Computed values

| compound | symmetry | method | result |
|---|---|---|---|
| Hf₆IrCo | I4/mmm | MACE-MPA-0 (machine-learned potential) | cell volume V 309.8 Å³; number of formula units Z 2 |
| Mg₄CdHgSn₂Se₈ | Pm | PET-MAD-S 1.6 (machine-learned potential) | cell volume V 451.1 Å³; number of formula units Z 1 |
| Zn₃In₂Se₆ | R3 | r2SCAN | volume of the unit cell (hexagonal axes) 844.5 Å³; number of atoms in the cell 33 |
| NbRu₂Ag | Fm-3m | PBEsol | unit cell volume 241.2 Å³; number of formula units Z 4 |
| AuHg2AlSe4 | I-42m | PET-OMat-S (machine-learned potential) | unit cell volume (16 atoms) 444.3 Å³ |
| AlGaO₃ | R3c | PBE | conventional cell volume (hexagonal axes) 282.9 Å³; number of formula units Z 6; volume per atom 9.430 Å³ |
| YGaTe₂ | Amm2 | PBEsol | unit cell volume 204.2 Å³; number of atoms in the cell 8 |
| B2 FeRh | - | vdW-DF-cx | cell volume V 26.43 Å³; number of formula units Z 1 |
| ScNi5Al4 | P4/mmm | PBEsol | conventional cell volume (10 atoms) 123.9 Å³ |
| Pb2SnBr6 | R-3m | rev-vdW-DF2 | unit cell volume (hexagonal axes, Z = 3) 937.8 Å³; volume per atom 34.73 Å³ |
| Bi2OSe2 | Cmc21 | mBEEF | unit cell volume 512.0 Å³; number of atoms in the cell 20 |
| inverse perovskite Ca₃SnO | - | PBE | cell volume 113.7 Å³; number of formula units Z 1 |